β-Si3N4, interstitial Cr diffusion, singly positive, unpaired electrons: 5; RPA+ on r²SCAN's orbitals (remark: this method missed its lab check); migration barrier (along [0 0 1]): 0.09 eV
Si, V migration by the interstitial mechanism, diamond-cubic, charge +2, unpaired electrons: 3; HSE; migration barrier (in all three dimensions): 1.55 eV
wurtzite AlN (space group P6_3mc, #186), V_Al-mediated Sc_Al diffusion, triply negative; HSE; migration barrier (within the (0 0 1) plane): 2.50 eV; top of the highest hop in which the guest moves: 1.36 eV
monoclinic ZrO2, interstitial Si diffusion, net charge +4; CCSD(T) embedded in RPA+ (remark: this method missed its lab check); migration barrier (within the (1 0 0) plane): 2.51 eV
zinc-blende InP, interstitial Zr diffusion, net charge +4; HSE; migration barrier (in all three dimensions): 2.50 eV
fcc Ag (space group Fm-3m, #225), V_Ag-mediated Ru_Ag diffusion; r²SCAN; migration barrier (in all three dimensions): 1.06 eV; top of the highest hop in which the guest moves: 1.06 eV; activation energy of diffusion: 1.93 eV; vacancy formation energy: 0.86 eV; solute-vacancy binding energy (positive if they attract): -0.01 eV; vs expt.: Ag (Fm-3m): activation energy of diffusion = 65.8 kcal/mol (for Ru)
GeO2, N migration by the vacancy mechanism, α-quartz, on O's site, paired with a vacancy of O, charge -1; RPA+ on HSE06's orbitals (remark: At the highest saddle the closed shell isn't the lowest electronic state; this method missed its lab check); migration barrier (in all three dimensions): 3.58 eV
tetragonal SrTiO3 (space group I4/mcm, #140), interstitial Si diffusion, net charge +4; HSE; migration barrier (in all three dimensions): 1.47 eV
corundum Al2O3 (space group R-3c, #167), V_Al-mediated Fe_Al diffusion, triply negative, unpaired electrons: 5; HSE (remark: 1 of the search's elastic bands or relaxations gave no result, which could hide a lower path); migration barrier (in all three dimensions): 2.37 eV; top of the highest hop in which the guest moves: 2.12 eV
zinc-blende GaP, interstitial Mn diffusion, net charge 0, unpaired electrons: 3; HSE; migration barrier (in all three dimensions): 0.59 eV
bixbyite Y2O3 (space group Ia-3, #206), interstitial Al diffusion, triply positive; r²SCAN; migration barrier (in all three dimensions): 1.87 eV
zinc-blende AlAs, interstitial C diffusion, doubly negative; CCSD(T) embedded in RPA+; migration barrier (in all three dimensions): 1.00 eV
rhombohedral YOF (space group R-3m, #166), interstitial He diffusion, net charge 0; r²SCAN; migration barrier (within the (0 0 1) plane): 1.81 eV; upper bound on the migration barrier (in all three dimensions): 1.92 eV
Ga2O3, S migration by the interstitial mechanism, β-phase, charge 0; CCSD(T) embedded in RPA+ (remark: this method missed its lab check); migration barrier (along [0 1 0]): 0.43 eV
tetragonal CdGa2SnAs4 (space group I-42m, #121), migration of the Cd vacancy, ion charge: 2, path: the easiest; HSE06 on a learned potential's paths; migration barrier: 2.89 eV
HfO2 (space group P21/c), Al migration by the interstitial mechanism, monoclinic, charge +3; HSE; migration barrier (within the (1 0 0) plane): 2.49 eV
rock-salt CaSe (space group Fm-3m, #225), migration of the Se vacancy, ion charge: -2, path: the easiest; r²SCAN+rVV10 on a learned potential's paths; migration barrier: 2.01 eV
GaSb, Ca migration by the interstitial mechanism, zinc-blende, charge +2; HSE; migration barrier (in all three dimensions): 1.50 eV
orthorhombic Si2N2O, interstitial H diffusion, singly positive; HSE (remark: this method missed its lab check); migration barrier (along [0 0 1]): 1.59 eV
monoclinic YSb3O9 (space group P2_1/m, #11), migration of the Y vacancy, ion charge: 3, path: the easiest; r²SCAN on a learned potential's paths; migration barrier: 3.87 eV
zinc-blende MgTe, migration of the Te vacancy, ion charge: -2, path: the easiest; HSE06 on a learned potential's paths; migration barrier: 1.30 eV
BeO, N migration by the interstitial mechanism, wurtzite, charge -1; RPA+ on HSE06's orbitals (remark: this method missed its lab check); migration barrier (in all three dimensions): 1.73 eV
3R-AgInO2, interstitial Ag diffusion, ion charge: 1, path: the easiest; r²SCAN on a learned potential's paths; migration barrier: 0.02 eV
hexagonal La2O3 (space group P-3m1, #164), interstitial Mg diffusion, doubly positive; r²SCAN; migration barrier (within the (0 0 1) plane): 0.71 eV; upper bound on the migration barrier (in all three dimensions): 2.11 eV